Computed values

- CaZrS3 [Pnma, orthorhombic], at 300 K: r²SCAN upper cut-off frequency enclosing 50% of the integrated spectral thermal conductivity κ(ω) for 100 nm grains 74 cm-1, upper cut-off frequency enclosing 90% of the integrated spectral thermal conductivity κ(ω) for 100 nm grains 201 cm-1
- PdS2 [C2/m, monoclinic], at 600 K: r²SCAN+rVV10 upper cut-off frequency enclosing 50% of the integrated spectral thermal conductivity κ(ω) for 100 nm grains 80 cm-1, upper cut-off frequency enclosing 90% of the integrated spectral thermal conductivity κ(ω) for 100 nm grains 153 cm-1